First-principles data

With DFT-r2SCAN, we obtain for Sr₂Mn₃As₂O₂ (space group I4/mmm) an energy above hull (E_hull) of 0.0 meV per atom, an E_coh of 4.41 eV per atom, a N(EF) of 0.27 per eV per atom, an unenhanced Sommerfeld coefficient γ of 5.67 mJ/(mol K²) and a mass density of 5.45 g/cm^3.